First-principles data

formula  space group  method  shortest wavelength with anomalous dispersion in a waveguide [nm]
AlGaB2O6  C2/c, #15  MPB, on r2SCAN with the gap of HSE06  467